Computed values

Task: estimate the r2SCAN meta-GGA result for orthorhombic TiTaO<sub>4</sub> (Cmm2) (remark: the magnetic order is undecided).
Answer: magnetic moment 1.00 μB per formula unit

Q: What does r2SCANh give for cubic In<sub>26</sub>RhN<sub>27</sub> (F-43m)?
A: The magnetic moment is 0.00 μB per formula unit.

Q: What does r2SCAN meta-GGA give for rhombohedral Pr<sub>5</sub>Th<sub>3</sub>N<sub>8</sub> (R-3m) (remark: 4f moments left out)?
A: The magnetic moment is 0.00 μB per formula unit.

Task: estimate the vdW-DF3-opt2 result for LiN2 (R-3m).
Answer: magnetic moment 0.00 μB per formula unit